DFT results

| crystal | symmetry | theory | remark | result |
|---|---|---|---|---|
| MnP-type iridium monosilicide | #62 | LDA | - | unit cell volume (Z = 4) 110.3 Å³ |
| half-Heusler HfCoSb | - | r2SCAN | - | unit cell volume 219.1 Å³; number of atoms in the cell 12 |
| Ti6IrCu | #200 | r2SCAN | - | unit cell volume (8 atoms) 124.6 Å³ |
| MgCdHgZnS4 | #6 | BEEF-vdW | - | unit cell volume (8 atoms) 194.7 Å³; volume per atom 24.34 Å³ |
| MgAg2SiTe4 | I-4 | r2SCAN | - | unit cell volume 500.5 Å³; number of atoms in the cell 16; volume per atom 31.28 Å³ |
| rock-salt vanadium mononitride | #225 | r2SCAN | - | unit cell volume (8 atoms) 69.21 Å³ |
| ScIn3O6 | #8 | PBEsol | - | unit cell volume 257.4 Å³; number of atoms in the cell 20; volume per atom 12.87 Å³ |
| HgAlGaSe2 | #12 | SevenNet-0 (machine-learned potential) | doubtful: it relaxed to a cell whose proportions differ from the given one's by over 8% | unit cell volume 628.8 Å³; number of atoms in the cell 20 |
| SrCu2SiSe4 | #23 | MACE-MPA-0 (machine-learned potential) | - | unit cell volume (16 atoms) 376.6 Å³ |
| MoPt6Zn | P4/mmm | r2SCAN+rVV10 | - | unit cell volume 118.8 Å³; number of formula units Z 1 |
| Li3Sr3La5O12 | Pm | HSE06 | - | unit cell volume (Z = 3) 983.2 Å³ |
| LuCdSbTe | P3m1 | HSE06 | - | unit cell volume 127.3 Å³; number of atoms in the cell 4; volume per atom 31.83 Å³ |
| Ce2Ni5Cu5 | #38 | SevenNet-0 (machine-learned potential) | - | unit cell volume 344.1 Å³; number of atoms in the cell 24 |
| In6ZnGeN8 | P-42m | vdW-DF2 | - | unit cell volume (Z = 1) 255.8 Å³ |
| Ge2SnSiO8 | #47 | r2SCAN | - | unit cell volume 115.9 Å³; number of formula units Z 1 |
| ZrSi2 | Cmcm | HSE06 | - | unit cell volume 198.5 Å³; number of formula units Z 4 |